Calculated properties

With r²SCAN, we obtain for NiSb2O6 (nickel antimonate) (space group P42/mnm) (partner: Al(001), face: (1 1 0)) a r2SCAN work of adhesion to Al(001) of 1.93 J/m2, an adhesion-to-cohesion ratio for contact with aluminum (001) at the r²SCAN level of 0.90 and a r²SCAN-calculated excess energy per unit area of the interface with Al(001) of 0.50 J/m2.